DFT results

Calculations on V₃Mo in Fm3̄m with PET-OMAD-S (machine-learned potential) yield a V/N of 13 Å³ per atom.

With r²SCAN, we obtain for the (010) surface of CaCTeO5 in Pbca (ending in O over Te, from the bulk band edges) a surface ionization energy of 7.3 eV.

Calculations on Sn₇C in Pmm2 with SevenNet-l3i5 (machine-learned potential) yield a lowest ω_opt(Γ) (< 0 if imaginary) of 29.60 cm⁻¹.

Calculations on chalcopyrite LiGaSe₂ with r²SCAN (remark: without LO-TO splitting) yield a maximum zone-center phonon frequency (no LO-TO splitting) of 340 cm⁻¹.

Calculations on Cu₂SiSe₄ in I4̄2m (+0.8% biaxial strain in the (110) plane) with LDA yield a DOS within ~0.2 eV of EF of 0.802 states/eV per atom.

Calculations on Mg₂MnN₃ in Cmc2₁ with r2SCAN and HSE06 yield a frequency of the most intense IR-active phonon of 726 cm⁻¹, an intensity of the strongest IR band of 1929 km/mol, an IR intensity summed over all modes of 7092 km/mol and an ωLO,max of 895 cm⁻¹.

With HSE, we obtain for Rb₇EuFe₆O₂(PO₄)₈ in P1̄ a calculated minimum direct band gap of 2.90 eV.

With GGA-PBEsol, we obtain for Bi at the Pb position (Bi_Pb) in PbClBr in Pnma (1 in 8) (remark: doubtful: it relaxed to a cell whose proportions differ from the given one's by over 8%) a total spin moment per cell of 1 μB and a highest spin magnetic moment among all atomic sites of 0.356 μB.

With r²SCAN, we obtain for Ba₂Mg₄Zn₃Al in P4̄m2 a magnetization of 0.024 T and a P(EF) of 5 %.

Calculations on Sc₂B in P6₃/mmc with r²SCAN (remark: the magnetic order is undecided) yield a magnetic moment of 0.2 μ_B/atom.

With optB88-vdW+U, we obtain for Pu2O2S in P-3m1 a highest spin magnetic moment among all atomic sites of 5.065 μB.

Calculations on Bi vacancy in Bi3SbTe6 in P21/m (site 2e at 0.42 0.25 0.86) with HSE (remark: further charges may be stable) yield an ε(+1/+3) − Ev of 0.26 eV, an Ec − ε(+1/+3) of 0.69 eV, an ε(−3/+1) − Ev of 0.51 eV and an Ec − ε(−3/+1) of 0.44 eV.